DFT results

HSE06 predicts that K2TlCuF6 [Fm-3m] has a calculated band gap of 0.76 eV.
r2SCAN predicts that orthorhombic Ru2InGa4Al(111) surface [Pnnm, orthorhombic] has a work function of 4.26 eV.
r2SCAN predicts that tetragonal CaNb2Ru3 [P4/mmm, tetragonal] has a unscreened plasma energy of free electrons of 2.45 eV, a lowest plasmon of 11.11 eV, a sunlight absorbed by an opaque piece of 42 %, a daylight through a 10 nm film of 16 %, a width of hyperbolic range of 0.00 eV and a mean interband ε2 from 800 to 2500 nm of 41.
r2SCAN gives hexagonal Mn4InAlC2 [P-6m2, hexagonal] a formation energy of -0.11 eV/atom.
r²SCAN+rVV10 gives RbIO3(11-20) (R3m)/AlAs(110) (F-43m) a work of separation of 0.70 J/m², a shortest distance across of 1.84 Å and an interface dipole of -1.80 eV.
PBEsol predicts that MgSnC2N4 [R-3m] (remark: without LO-TO splitting) has a highest zone-center phonon of 2188 cm-1.
r2SCAN gives monoclinic Y3Zn2Ge4 [C2/m, monoclinic] an interband ε2 (3 eV) of 18 and an interband ε2 (5 eV) of 9.2.
r2SCAN predicts that rhombohedral LaAlO3 [R-3c] has a shear modulus of 110 GPa and a Young's modulus of 280 GPa.
HSE06 predicts that elpasolite cesium lanthanum lithium bromide [Fm-3m, cubic] has a calculated least direct gap of 5.32 eV and a calculated band gap with spin-orbit coupling of 5.19 eV.
r²SCAN+rVV10 shifted to the HSE06 gap gives tetragonal Fr2PdBr5 [P4/mmm, tetragonal] a refractive index at 589 nm (across c) of 2.22 and a refractive index at 589 nm (along c) of 0.10.
r2SCAN predicts that orthorhombic HfCrMn [Imma, orthorhombic] has a sizes of spin moments (with spin-orbit coupling, Cr) of 2.55 μB, a sizes of spin moments (with spin-orbit coupling, Mn) of 2.87 μB and a net spin moment (with spin-orbit coupling) of 0.05 μB per formula unit.
r²SCAN+rVV10 gives monoclinic osmium trioxide difluoride [P21/c, monoclinic] a bulk over shear modulus of 1.39, a longitudinal sound speed of 2.78 km/s, a transverse sound speed of 1.68 km/s, a mean sound speed of 1.86 km/s, a Debye temperature of 237 K and a minimum lattice thermal conductivity of 0.63 W/(m K).
r2SCAN predicts that the 193Ir Mössbauer parameters of rhombohedral Ce7IrBr12 [R-3, rhombohedral] has an isomer shift against Ir metal (Ir) of 3.70 mm/s.
r²SCAN+rVV10 predicts that monoclinic K2UPu2Se6 [C2/m, monoclinic] has an effective density of valence states at 300 K of 8.9e+19 per cm³, a distance to the next valence band of its spin of 0.21 eV and a distance to the valence top of the other spin of 1.55 eV.
r²SCAN+rVV10 predicts that monoclinic C6H4CuN4O2 [P21/c, monoclinic] has a mean Bader charge (Cu) of 1.18 e, a mean Bader charge (C) of 0.47 e, a mean Bader charge (O) of -1.24 e, a mean Bader charge (N) of -0.49 e and a mean Bader charge (H) of 0.11 e.
r2SCAN gives BaGe2 [P-3m1] a lowest optical phonon at the zone centre (negative if imaginary) of 101.2 cm⁻¹.